formula; symmetry; theory; MLIP-predicted bulk modulus (Reuss average) at room temperature [GPa]
Sc2TiO5; Cmc21; a learned potential, Reuss's bound at 300 K, on a structure that the potential relaxed and DFT didn't; 170.2